DFT results

Formula	Space group	System	Functional	WF [eV]
MnAl	P4/nmm	(001) surface	GGA-PBE	3.32